Computed values

Task: estimate the SevenNet-0 (machine-learned potential) result for Cd2ZnSe2Te (space group I-4m2).
Answer: volume of the conventional unit cell (Z = 2) 355.0 Å³

Task: estimate the HSE06 result for CrVO4-type InPO4 (space group Cmcm).
Answer: unit-cell volume 294.5 Å³, number of atoms in the cell 24 and volume per atom 12.27 Å³

Task: estimate the r²SCAN result for Hf2MoTl (space group Fm-3m).
Answer: conventional cell volume 318.7 Å³, number of formula units Z 4 and volume per atom 19.92 Å³

Task: estimate the PET-OMat-S (machine-learned potential) result for YWC2 (space group Pnma).
Answer: volume of the unit cell (16 atoms) 209.1 Å³

Q: What does r²SCAN give for Ir4GaB3 (space group Pmmm)?
A: The volume of the unit cell (8 atoms) is 96.24 Å³.

Q: What does r²SCAN give for La2PdSn3 (space group Cm)?
A: The unit-cell volume (12 atoms) is 321.0 Å³.

Q: What does PBEsol give for CuAu-ordered InGaP2 (space group P-4m2)?
A: The unit cell volume is 90.67 Å³ and the number of formula units Z is 1.

Task: estimate the PBE result for LiGaSiO4 (space group I-4).
Answer: volume of the conventional unit cell 171.9 Å³ and number of atoms in the cell 14